When LaCu$_{2}$BiO$_{2}$S$_{2}$ [P4mm] is calculated with LC-ωPBE, the volume of the unit cell is 129.4 Å³ and the number of atoms in the cell is 8. When BeCd3S2Se2 [R3m] is calculated with HSE06, the cell volume (hexagonal axes, 24 atoms) is 580.5 Å³. We ran r2SCAN on strontium pyrovanadate (Sr$_{2}$V$_{2}$O$_{7}$) [C2/m] and found that its volume of the conventional unit cell (Z = 2) is 361.7 Å³ and its volume per atom is 16.44 Å³. When orthorhombic platinum silicide [Pnma] is calculated with PET-MAD-S 1.6 (machine-learned potential), the cell volume V (8 atoms) is 121.3 Å³. We ran LDA on CdAlAsS [R3m] and found that its conventional cell volume (hexagonal axes, 12 atoms) is 274.0 Å³. We ran HSEsol on NaAlSiS$_{4}$ [I222] and found that its cell volume V is 316.1 Å³, its number of formula units Z is 2 and its volume per atom is 22.58 Å³. We ran PBEsol on KCuO2 [C2/m] and found that its unit cell volume (Z = 2) is 116.5 Å³. When calcium tungstate (CaWO$_{4}$) [I4$_{1}$/a] is calculated with PET-OMAD-S (machine-learned potential), the cell volume is 307.3 Å³, the number of formula units Z is 4 and the volume per atom is 12.81 Å³. We ran PBEsol on Ga$_{2}$BP$_{3}$ [P3m1] and found that its unit-cell volume (6 atoms) is 102.9 Å³. We ran PBE+U on Cs$_{5}$RbMn$_{2}$O$_{5}$ [Cm] and found that its unit cell volume is 715.0 Å³, its number of atoms in the cell is 26 and its volume per atom is 27.50 Å³. When ScInN$_{2}$ [P3m1] is calculated with revPBE+D3(BJ)-ATM, the unit-cell volume is 59.56 Å³, the number of formula units Z is 1 and the volume per atom is 14.89 Å³. We ran MACE-MPA-0 (machine-learned potential) on Sr$_{2}$Cu$_{3}$O$_{4}$Cl$_{2}$ [I4/mmm] and found that its unit cell volume is 396.5 Å³, its number of formula units Z is 2 and its volume per atom is 18.02 Å³.